At the PET-MAD, harmonic (on a structure that the potential relaxed and DFT didn't) level, AuMg₃ [I4/mmm] shows a first phononic band gap edge ratio from a machine-learned interatomic potential (upper/lower, 1 when there is no gap) of 1.32, a ZPE (MLIP) of 33.1 meV per atom, a vibrational entropy at 298 K from a machine-learning potential of 140.4 J/(mol K) and a harmonic heat capacity at 298 K by a learned potential of 92.4 J/(mol K). As measured, AuMg3 (phase not stated) has a heat capacity of 97.2 J/(mol K) (290 to 373 K, mean over 17-100 C).

At the self-consistent phonons (a learned potential corrected by PBEsol, on DFT's structure as the potential relaxed it when warm) level, NaN3 [P63/mmc] (temperature: 600) shows a SCPH phonon entropy at 600 K using a machine-learned potential corrected to PBEsol of 145.2 J/(mol K).

According to GGA-PBEsol, Ag₃RhSc₄ [Im3̄m] has an orientation-averaged linear thermal expansion coefficient αL(300 K) of 14.88 ×10⁻⁶ K⁻¹, a macroscopic Grüneisen parameter at 300 K of 2.141, an isobaric heat capacity at 300 K of 201.44 J/(mol K) and an entropy at 298.15 K of 321.52 J/(mol K).

According to DFT-LDA, AlB2-type B₂Hf [P6/mmm] has an entropy at 298.15 K of 41.04 J/(mol K). In the lab, it shows a standard entropy of 10.2 cal/(mol K) (298 K).